First-principles data

r2SCAN gives BaGe2 (space group P4_332) a cell volume V (12 atoms) of 334.9 Å³.